DFT results

According to HSE12s, wurtzite InN (P63mc) (+3% shear deformation between [1-100] and [0001]) has a computed smallest direct gap of 0.764 eV. Experiment gives unstrained InN (wurtzite, P63mc) a band gap of 0.7 eV (298 K, approximate).

According to v2-sregTM, GaAl2P3 (I-4m2) (P = 0.5 GPa) has a computed smallest direct gap of 2.003 eV.

At the HSE level, LaTlOSe2 (Aem2) (using the LaInOSe2 cell parameters) shows a computed smallest direct gap of 1.505 eV.

According to DFT-LDA, Mg2Zn2SSe3 (P3m1) (uniaxial strain ε = +2% along [11-20]) has a computed smallest direct gap of 1.301 eV.